compound	symmetry	case	method	work function [eV]
ZrNi2Si	-	(10-10) thin film, about 10 Å thick (on the ordered crystal's own axes), with Pt for the outermost Ni	optB88-vdW	4.30
Zr6PdBi2	No. 189	(0001) surface, top layer Zr3Bi2, then Zr3Pd	DFT-r2SCAN	3.68
CaPd3P	No. 41	(1 0 0) surface, top layer half a plane of Ca, then Pd	DFT-r2SCAN	3.06
Rh6Sn5B2	No. 189	(11-20) surface, top layer half a plane of Sn, then 2 Sn	DFT-r2SCAN	4.48